(101̄0)-oriented Ti₂SiC MAX phase surface | RPBE | adsorption energy of intact H₂ (RPBE) -0.15 eV